DFT results

Crystal, Symmetry, System, Functional, Remark, Result
C₂₀H₁₀BF₂N₃S₄, P-1, "vacant hydrogen site (Va_{H}), site 2i at 0.34 0.01 0.49", r2SCAN+rVV10 with HSE06 band edges, -, emission width at 300 K (hole capture at charge -1) 0.60 eV
Rb₂KInCl₄, P2/m, -, r2SCAN+rVV10, -, electron effective mass 0.71 electron masses
Ba₃MgPtO₆, R-3c, -, DFT (r2SCAN), -, rms displacement along one axis at 0 K (Ba) 0.035 Å; rms displacement along one axis at 0 K (Mg) 0.052 Å; rms displacement along one axis at 0 K (Pt) 0.026 Å; rms displacement along one axis at 0 K (O) 0.058 Å
CsKSeS, P3m1, -, SCAN, doubtful, hole mass (harmonic mean over directions) 2.880 m_e
KNa2CuO2, I4mm, -, DFT (r2SCAN), -, hole mass (in the ab plane) 9.8 m_e; hole mass (along c) 1.8 m_e
Tl₆MoBr₁₂, P-1, -, r2SCAN+rVV10, -, mean Bader basin volume (Tl) 28.6 Å³; mean Bader basin volume (Mo) 13.9 Å³; mean Bader basin volume (Br) 35.0 Å³
GdCo₁₂B₆, R-3m, -, DFT (r2SCAN), -, bulk modulus 217 GPa
Mn₂Os(CN)₆ (manganese(II) hexacyanoosmate(II)), P-31m, -, DFT (r2SCAN), -, shear modulus 29.3 GPa; Young's modulus 77.2 GPa; Poisson ratio 0.32; density 3.56 g/cm³; hydrostatic bulk modulus 66.2 GPa; universal anisotropy index 1.5
KGd(CO3)F2, Fddd, 155Gd Mössbauer spectrum, DFT (r2SCAN), -, isomer shift against a source in SmPd3 (Gd) 0.60 mm/s; quadrupole coupling (Gd) -4.46 mm/s; field gradient Vzz (Gd) -10.1 ×10²¹ V/m²; field gradient's asymmetry (Gd) 0.95
LiSm₂OsO₆, P2₁/c, -, r2SCAN and HSE06, -, electronic permittivity 4.62; ionic permittivity 13.6; refractive index 2.15; birefringence 0.072; reflectance below the gap 0.133; electronic polarisability 15.5 Å³ per formula unit
ordered In₀.₅Al₀.₅Sb, P-4m2, -, r2SCAN+rVV10 and r2SCAN, signs depend on the cell's orientation, piezoelectric stress coefficient (e15) 0.09 C/m²; piezoelectric stress coefficient (e31) 0.08 C/m²
MgTi₃Se₆, C2/m, -, r2SCAN+rVV10, -, density 4.95 g/cm³; cohesive energy 4.63 eV/atom; states at Fermi level 0.502 per eV per atom